First-principles data

compound	space group	theory	modulus of rigidity (G) [GPa]	tensile modulus [GPa]	Poisson's coefficient ν	density ρ [g/cm³]	bulk modulus [GPa]	A^U
tetragonal Cr$_3$Ni$_{12}$Ga	P4/mmm, no. 123	r²SCAN	94.3	244	0.29	8.79	196	1.3